HSE06 run on Na2InScS4 (P-3m1) (remark: without LO-TO splitting) finished: highest-frequency Γ mode without LO–TO splitting = 374 cm-1
r2SCAN run on La3ZnGa2 (P4/mmm) (remark: without LO-TO splitting) finished: highest-frequency Γ mode without LO–TO splitting = 126 cm-1
r2SCAN+U run on Ag2NiGaF7 (Imma) (remark: has imaginary modes; without LO-TO splitting) finished: highest-frequency Γ mode without LO–TO splitting = 589 cm-1
PBEsol run on CsHF (C2/m), +1.5% uniaxial strain along [100] (remark: without LO-TO splitting) finished: highest-frequency Γ mode without LO–TO splitting = 4002 cm-1
GFN1-xTB (tight binding) run on Ga5NAs4 (Imm2) (remark: without LO-TO splitting) finished: highest-frequency Γ mode without LO–TO splitting = 391 cm-1
r2SCAN run on BaSn2 (Imma) (remark: without LO-TO splitting) finished: highest-frequency Γ mode without LO–TO splitting = 133 cm-1
HISS run on NiGe (P4/nmm), (110) biaxial strain, ε = -4.5% (remark: without LO-TO splitting) finished: highest-frequency Γ mode without LO–TO splitting = 368 cm-1
HSE06+D3(BJ) run on V2Se3Te (P-6m2) (remark: without LO-TO splitting) finished: highest-frequency Γ mode without LO–TO splitting = 379 cm-1
r2SCAN run on BaSb2Xe5F22 (Fmmm) (remark: has imaginary modes; without LO-TO splitting) finished: highest-frequency Γ mode without LO–TO splitting = 653 cm-1
r2SCAN run on Ag2(NO3)Cl (Pnma) (remark: has imaginary modes; without LO-TO splitting) finished: highest-frequency Γ mode without LO–TO splitting = 1411 cm-1
r2SCAN run on EuPdP (P63/mmc) (remark: without LO-TO splitting) finished: highest-frequency Γ mode without LO–TO splitting = 308 cm-1
HSE06 run on SrPb2Bi (P4/mmm), (110) biaxial strain, ε = -0.8% (remark: without LO-TO splitting) finished: highest-frequency Γ mode without LO–TO splitting = 129 cm-1